CuF₆K₂Li (Fm3̄m), temperature: 300, mass of: Li, mass: 1.0 | Boltzmann equation in r2SCAN+U, with Li's mass set to 1 (remark: without scattering by spins) | lattice thermal conductivity along b at 300 K by the Boltzmann equation in r2SCAN+U, with one element's mass changed: 3.00 W/(m K) | lattice thermal conductivity along c at 300 K by the Boltzmann equation in r2SCAN+U, with one element's mass changed: 3.00 W/(m K)
CoMn2O4 (I41/amd), temperature: 300, mass of: O, mass: 55.0 | Boltzmann equation in r2SCAN+U, with O's mass set to 55 (remark: without scattering by spins) | lattice thermal conductivity along b at 300 K by the Boltzmann equation in r2SCAN+U, with one element's mass changed: 16.35 W/(m K) | lattice thermal conductivity along c at 300 K by the Boltzmann equation in r2SCAN+U, with one element's mass changed: 9.73 W/(m K)